First-principles data

1. rhombohedral magnesium molybdenum oxide MgMoO4 [R-3c]: DFT (r2SCAN) theoretical density 3.41 g/cm3, energy relative to competing phases 17 meV per atom, cohesive energy 5.59 eV/atom
2. trigonal Ge5Si [P3m1]: DFT (PBEsol) average volume per atom 22.3 Å³ per atom